Calculated properties

CsNaAl2I8 (P-3) / r2SCAN+rVV10 / energy above hull (E_hull): 1 meV per atom / cohesive energy: 2.85 eV per atom / mass per unit volume: 4.12 g/cm3 / ΔH_f (incl. SOC): -1.081 eV per atom
SnCrSr2O6 (C2/m) / r2SCAN+U / energy above hull (E_hull): 51 meV per atom / mass per unit volume: 6.00 g/cm3 / ΔH_f (incl. SOC): -2.564 eV per atom
ZnMnGe2O6 (P21/c) / r2SCAN+U / energy above hull (E_hull): 22 meV per atom / mass per unit volume: 4.92 g/cm3
Y[B(OH)4](SO4)·2H2O (P-1) / r2SCAN+rVV10 / energy above hull (E_hull): 0.0 meV per atom / cohesive energy: 4.65 eV per atom / mass per unit volume: 2.59 g/cm3
CrKF4 (Cmcm) / r2SCAN+U / energy above hull (E_hull): 0.0 meV per atom / mass per unit volume: 3.11 g/cm3
Ba6As3IBr2 (C2/m) / r2SCAN+rVV10 / energy above hull (E_hull): 6 meV per atom / cohesive energy: 4.09 eV per atom / mass per unit volume: 4.71 g/cm3 / ΔH_f (incl. SOC): -1.838 eV per atom
PrCe2Tl3S6 (C2/m) / r2SCAN+rVV10 (remark: 4f levels left out) / energy above hull (E_hull): 0.0 meV per atom / mass per unit volume: 6.04 g/cm3 / net magnetic moment excluding Pr 4f moments: 2 μB per formula unit
CuTlRbBr4 (P-1) / r2SCAN+rVV10 / energy above hull (E_hull): 37 meV per atom / cohesive energy: 2.89 eV per atom / mass per unit volume: 5.11 g/cm3 / ΔH_f (incl. SOC): -0.975 eV per atom
FeH10P4O16 (P-1) / r2SCAN+U+rVV10 / energy above hull (E_hull): 0.0 meV per atom / mass per unit volume: 2.53 g/cm3
TlGdMnS3 (Cmcm) / r2SCAN+rVV10 / energy above hull (E_hull): 48 meV per atom / cohesive energy: 4.67 eV per atom / mass per unit volume: 5.73 g/cm3 / ΔH_f (incl. SOC): -1.420 eV per atom
La2BaH8 (Immm) / DFT (r2SCAN) / energy above hull (E_hull): 7 meV per atom / cohesive energy: 3.26 eV per atom / mass per unit volume: 4.89 g/cm3
Mn2CaSb2 (P-3m1) / r2SCAN+rVV10 / energy above hull (E_hull): 0.0 meV per atom / cohesive energy: 3.57 eV per atom / mass per unit volume: 5.03 g/cm3 / ΔH_f (incl. SOC): -0.623 eV per atom
SrLaAsO (Pmc21) / r2SCAN+rVV10 / energy above hull (E_hull): 134 meV per atom / cohesive energy: 5.34 eV per atom / mass per unit volume: 4.82 g/cm3
TiRbCsF6 (P312) / DFT (r2SCAN) / energy above hull (E_hull): 62 meV per atom / cohesive energy: 4.75 eV per atom / mass per unit volume: 3.12 g/cm3
C12H11Br2HgN3O2 (P-1) / r2SCAN+rVV10 / energy above hull (E_hull): 263 meV per atom / cohesive energy: 4.75 eV per atom / mass per unit volume: 2.75 g/cm3 / ΔH_f (incl. SOC): -0.170 eV per atom
Y3AsSe6 (Cmc21) / r2SCAN+rVV10 / energy above hull (E_hull): 70 meV per atom / cohesive energy: 4.84 eV per atom / mass per unit volume: 5.20 g/cm3
Ga2ZnTe2S2 (P1) / r2SCAN+rVV10 / energy above hull (E_hull): 38 meV per atom / cohesive energy: 3.33 eV per atom / mass per unit volume: 4.92 g/cm3 / ΔH_f (incl. SOC): -0.627 eV per atom
Np3MgK2O12 (C2/m) / DFT (r2SCAN) / energy above hull (E_hull): 76 meV per atom / cohesive energy: 5.52 eV per atom / mass per unit volume: 5.30 g/cm3 / ΔH_f (incl. SOC): -2.761 eV per atom
Cu2MnHfS4 (I-42m) / DFT (r2SCAN) / energy above hull (E_hull): 62 meV per atom / cohesive energy: 4.64 eV per atom / mass per unit volume: 5.03 g/cm3 / ΔH_f (incl. SOC): -0.986 eV per atom
C20H24CoN14O4 (P-1) / r2SCAN+rVV10 / energy above hull (E_hull): 216 meV per atom / cohesive energy: 4.81 eV per atom / mass per unit volume: 1.66 g/cm3
C6H18Cl2CoN18O4 (P1) / r2SCAN+rVV10 / energy above hull (E_hull): 431 meV per atom / cohesive energy: 4.01 eV per atom / mass per unit volume: 2.02 g/cm3
BaSrC2O6 (C2/c) / DFT (r2SCAN) / energy above hull (E_hull): 15 meV per atom / cohesive energy: 6.05 eV per atom / mass per unit volume: 3.94 g/cm3
K4NaAuP2 (P63/mmc) / r2SCAN+rVV10 / energy above hull (E_hull): 46 meV per atom / cohesive energy: 2.42 eV per atom / mass per unit volume: 3.01 g/cm3 / ΔH_f (incl. SOC): -0.456 eV per atom
CoVS3 (P21/m) / r2SCAN+rVV10 / energy above hull (E_hull): 37 meV per atom / cohesive energy: 4.69 eV per atom / mass per unit volume: 4.43 g/cm3
ordered Mg0.75Zn0.25S (P-43m) / DFT (r2SCAN) / energy above hull (E_hull): 35 meV per atom / cohesive energy: 3.77 eV per atom / mass per unit volume: 2.53 g/cm3
Tl2SbCl5 (C2) / r2SCAN+rVV10 / energy above hull (E_hull): 73 meV per atom / cohesive energy: 2.87 eV per atom / mass per unit volume: 4.26 g/cm3 / ΔH_f (incl. SOC): -1.057 eV per atom
NiEr6I10 (P-1) / r2SCAN+rVV10 (remark: 4f levels left out) / energy above hull (E_hull): 0.0 meV per atom / mass per unit volume: 6.48 g/cm3 / ΔH_f (incl. SOC): -1.367 eV per atom
layered NbLiO2 / DFT (r2SCAN) / energy above hull (E_hull): 0.0 meV per atom / cohesive energy: 6.03 eV per atom / mass per unit volume: 5.75 g/cm3
MnCa2F6 (P42/mnm) / r2SCAN+U / energy above hull (E_hull): 60 meV per atom / mass per unit volume: 3.08 g/cm3
RePr2O5 (I4/m) / DFT (r2SCAN) (remark: 4f levels left out) / energy above hull (E_hull): 0.0 meV per atom / mass per unit volume: 7.71 g/cm3 / ΔH_f (incl. SOC): -2.955 eV per atom
ZrF4 (P42/m) / DFT (r2SCAN) / energy above hull (E_hull): 0.0 meV per atom / cohesive energy: 5.89 eV per atom / mass per unit volume: 4.58 g/cm3 [measured: ZrF4 (C2/c): cohesive energy 5.85 eV per atom (heats of formation), density 4.6 g/cm³ (289 K)]
PuAgKBr5 (C2/c) / r2SCAN+rVV10 / energy above hull (E_hull): 72 meV per atom / cohesive energy: 3.43 eV per atom / mass per unit volume: 4.79 g/cm3 / ΔH_f (incl. SOC): -1.510 eV per atom